1. BaAu2BAs (space group I4mm): HSE06 hybrid DFT heat of formation -0.24 eV atom⁻¹
2. Y6InSi2 (space group Immm): r2SCAN meta-GGA magnetization 0.019 T, spin polarization at the Fermi level -4 %
3. yttrium manganese gallium carbide YMn2Ga2C (space group P4/mmm), -3% [100] uniaxial strain: OFR2 density of states within about 0.2 eV of the Fermi energy 0.760 states/eV per atom, spin polarization near E_F 18.09 %
4. C13H14N2O5S (space group P-1): r2SCAN+rVV10 electron band mass 17.00 m_e
5. SrAl4O7 (space group C2/c), interstitial O: r2SCAN with HSE06 band edges (remark: further charges may be stable) zero-phonon line energy E_ZPL for capture of an electron by the defect with charge -1 2.79 eV, Franck–Condon relaxation energy on electron trapping by the -1 charge state 2.55 eV
6. C13H10N4O (space group P-1): r2SCAN+rVV10 d_NN(C–H) 1.08 Å, d_NN(C–N) 1.16 Å, d_NN(C–O) 1.23 Å, closest C–C contact distance 1.37 Å
7. GaAlAsP (space group R3m): r2SCAN meta-GGA α_h 0.255, polaron binding energy E_p (holes) 12 meV, hole polaron effective mass 0.47 m_e, mean LO phonon frequency ω_LO 47 meV
8. Rb2SrP2O7 (space group C2/c): r2SCAN meta-GGA number of electrons in occupied 4p states per Rb atom 6.0, occupied Rb 4p band center relative to the valence band maximum -8.77 eV, number of electrons in occupied 3p states per P atom 1.1, occupied P 3p band center relative to the valence band maximum -4.67 eV, number of electrons in occupied 2p states per O atom 5.1, occupied O 2p band center relative to the valence band maximum -2.31 eV
9. tungsten molybdenum oxide WMoO6 (space group Amm2): r2SCAN meta-GGA heat of formation -2.18 eV atom⁻¹
10. Tl3O(OH) (space group C2/m): r2SCAN+rVV10 average Bader volume of Tl 29.9 Å^3, average Bader volume of O 15.5 Å^3, average Bader volume of H 2.9 Å^3
11. D022 tantalum trialuminide, under biaxial strain of -1.5% in the (100) plane: HSE06 hybrid DFT density of states within about 0.2 eV of the Fermi energy 0.102 states/eV per atom, ΔE vs. the undeformed cell 6.924 meV/atom, ⟨σ_∥⟩ (tension positive) -4.888 GPa
12. Mg3Ag4Al4 intermetallic (space group Immm): r2SCAN meta-GGA Ag 4d PDOS at E_F (states/eV/Ag atom) 0.037, Al 3p PDOS at E_F (states/eV/Al atom) 0.38
13. Ag2AuAsS4 (space group I-4), holes: HSE06 with spin–orbit coupling (S²σ/τ)_max at T = 300 K 32 ×10¹⁰ W/(m K² s), (S²σ/τ)_max at T = 600 K 60 ×10¹⁰ W/(m K² s), (S²σ/τ)_max at T = 900 K 72 ×10¹⁰ W/(m K² s)
14. Ge(SH)2S (space group Imm2): r2SCAN+rVV10 electron band mass 0.42 m_e
15. ZrGeTe3Se (space group Cmc2_1): r2SCAN+rVV10 shifted to the HSE06 gap a-axis refractive index at 589 nm 3.85, real part of the refractive index for E ∥ b at 589 nm 3.74, refractive index at 589 nm for light polarized along c 4.74
16. cesium silver chromium chloride CsAg2CrCl8 (space group P-1): r2SCAN+U+rVV10 d_NN(Cr–Cl) 2.35 Å, d_NN(Ag–Cl) 2.45 Å, d_NN(Cs–Cl) 3.49 Å
17. copper scandium sulfide CuScS2 (space group P3m1), temp. 300 K: r2SCAN meta-GGA phonon frequency below which 50% of the heat is carried 44 cm⁻¹, phonon frequency below which 90% of the heat is carried 136 cm⁻¹
18. La2InGaSe5 (space group Cmc21): r2SCAN+rVV10 E_hull 115 meV/atom, E_coh per atom 4.56 eV atom⁻¹, density ρ 5.63 g/cc
19. Sr2LaCu6 intermetallic (space group P6/mmm): r2SCAN meta-GGA principal EFG component V_zz at the Sr site -1.38 ×10²¹ V/m², Sr quadrupolar asymmetry parameter η_Q 0.00, unsigned quadrupole coupling constant (QCC) of Sr 10.1 MHz, highest zero-field quadrupole resonance frequency of the Sr nuclei 1.69 MHz, principal EFG component V_zz at the La site -8.23 ×10²¹ V/m², La quadrupolar asymmetry parameter η_Q 0.00
20. ScAl7 (space group Fm-3m): r2SCAN meta-GGA ε″ (interband, 0.5 eV) 136, ε″ (interband, 0.75 eV) 59, ε″ (interband, 1 eV) 42, ε″ (interband, 1.25 eV) 46, ε″ (interband, 1.5 eV) 42, ε″ (interband, 2 eV) 31
21. TiNbGa6 (space group P4/mmm): AM05 density of states within about 0.4 eV of the Fermi energy 0.259 states/eV per atom
22. strontium osmium fluoride SrOsF6 (space group P-1): HSE06 hybrid DFT calculated minimum vertical gap between the valence and conduction bands 2.43 eV
23. K4InBrCl4 (space group Cm), (001)-plane biaxial strain: +2.4%, cell clamped out of plane: DFT (PBEsol) (remark: doubtful) electron band mass 0.65 m_e
24. amorphous Zr2Al2O7, Cl on O's site, mean over sites, Fermi level at the valence band's top, against Cl2 molecules and O2 molecules: HSE06 hybrid DFT (remark: this method failed its lab check; a learned potential made the glass) formation energy of the +1 charge state 0.13 eV
25. RbTlCaF4 (space group I4mm): r2SCAN meta-GGA number of electrons in occupied 4p states per Rb atom 6.0, occupied Rb 4p band center relative to the valence band maximum -8.10 eV, number of electrons in occupied 6s states per Tl atom 1.9, occupied Tl 6s band center relative to the valence band maximum -2.26 eV, number of electrons in occupied 6p states per Tl atom 0.4, occupied Tl 6p band center relative to the valence band maximum -2.10 eV
26. magnesium zirconium nitride MgZrN2 (space group I4_1/amd): r2SCAN meta-GGA mean atomic volume 11.4 A^3/atom
27. gallium aluminum selenide GaAlSe3 (space group Cc): r2SCAN+rVV10 modulus of rigidity (G) 24.6 GPa, Young's modulus 60.8 GPa, Poisson's ratio σ 0.24, density ρ 4.50 g/cc, hydrostatic bulk modulus 38.0 GPa, universal anisotropy index (5G_V/G_R + K_V/K_R − 6) 1.0
28. ScCoPdZn intermetallic (space group F-43m): r2SCAN meta-GGA average QTAIM charge of Sc 1.55 e, average QTAIM charge of Co -0.45 e, average QTAIM charge of Pd -1.14 e, average QTAIM charge of Zn 0.03 e
29. MgZr2Al (space group P4/mmm): r2SCAN meta-GGA number of electrons in occupied 4d states per Zr atom 3.3, centre of gravity of the occupied Zr 4d states with respect to the Fermi energy -1.38 eV, number of electrons in occupied 3p states per Al atom 2.2, centre of gravity of the occupied Al 3p states with respect to the Fermi energy -2.62 eV
30. C10H6N2O4 (space group P-1): rVV10 (remark: without LO-TO splitting) highest phonon wavenumber at q = 0 (without LO–TO splitting) 3184 cm⁻¹
31. Mn4Se5S (space group C2/m): r2SCAN meta-GGA plasma energy 2.56 eV, √⟨v_F²⟩ 4.24 ×10⁵ m/s, resistivity–mean free path product (ρλ) 36.0 ×10⁻¹⁶ Ω m², ħω_p,min 2.28 eV, maximum plasma energy ħω_p 2.91 eV, ρ_0λ along the best axis 28.1 ×10⁻¹⁶ Ω m²
32. BaTe2 (101) [I4/mcm] deposited on Ba2ZnO3 (001) [C2/c]: r2SCAN+rVV10 with HSE06 band edges valence band offset (film relative to the substrate) 2.21 eV, conduction band offset (film relative to the substrate) -1.18 eV